Formula	Space group	System	Functional	Result	measured
AgSrP	P6_3/mmc, hexagonal	-	r2SCAN	S_vib(50 K) 15.3 J/(mol K); S_vib(100 K) 44.4 J/(mol K); S_vib(200 K) 86.7 J/(mol K); S_vib(298 K) 114.6 J/(mol K); S_vib(600 K) 165.6 J/(mol K); S_vib(1000 K) 203.4 J/(mol K)	-
Al2Fe3V	Cmmm, orthorhombic	-	r2SCAN	E_above_hull 61 meV/atom; cohesion energy 4.51 eV atom⁻¹; Fermi-level density of states 0.62 per eV per atom; bare Sommerfeld coefficient 8.76 mJ/(mol K²); mass per unit volume 6.30 g/cm3	-
InCuPd2	I4/mmm, tetragonal	-	r2SCAN	E_above_hull 0.0 meV/atom; cohesion energy 4.07 eV atom⁻¹; Fermi-level density of states 0.24 per eV per atom; bare Sommerfeld coefficient 2.24 mJ/(mol K²); mass per unit volume 10.67 g/cm3	-
ZnZrY2	P4/mmm, tetragonal	-	r2SCAN	E_above_hull 88 meV/atom; cohesion energy 3.97 eV atom⁻¹; Fermi-level density of states 0.70 per eV per atom; bare Sommerfeld coefficient 6.64 mJ/(mol K²); mass per unit volume 5.49 g/cm3	-
TiSn2Se6	C2/m	-3% biaxial strain in the (001) plane	PBEsol+DMFT	linear specific heat coefficient γ 4.743 mJ/(mol K²)	-
Fe3Mg2Ge	P6_3/mmc, hexagonal	-	r2SCAN	E_above_hull 146 meV/atom; cohesion energy 3.58 eV atom⁻¹; Fermi-level density of states 0.49 per eV per atom; bare Sommerfeld coefficient 6.96 mJ/(mol K²); mass per unit volume 5.32 g/cm3	-
Zn2PtPd6	P4_2/mnm, tetragonal	-	r2SCAN	E_above_hull 18 meV/atom; cohesion energy 4.01 eV atom⁻¹; Fermi-level density of states 0.88 per eV per atom; bare Sommerfeld coefficient 18.63 mJ/(mol K²); mass per unit volume 12.17 g/cm3; ΔE_f with SOC -0.311 eV atom⁻¹	-
ferroelectric LiTaO3	R3c	-	PBEsol	orientation-averaged linear thermal expansion coefficient α_L(300 K) 11.04 ppm/°C; macroscopic Grüneisen parameter at 300 K 1.434; constant-pressure heat capacity at 300 K 96.40 J/(mol K); entropy at 298.15 K 91.80 J/(mol K)	linear thermal expansion coefficient 16.2 10⁻⁶/K (single crystal, along a, 298 K, linear term of quadratic fit about 25 C), heat capacity 102 J/(mol K) (single crystal), standard entropy 90 J/(mol K) (hexagonal, 298 K)